DFT results

Within r2SCAN, from the Fermi surface, hexagonal HfTaN₂ [P6₃/mmc, no. 194] is found to have an average Drude plasma frequency of 5.19 eV.
Within r2SCAN+rVV10, from the Fermi surface, cubic MgPdBi [F4̄3m, no. 216] is found to have an average Drude plasma frequency of 6.15 eV.
Within r2SCAN+rVV10, from the Fermi surface, Dy3ScAlS7 [P63] is found to have an average Drude plasma frequency of 1.25 eV.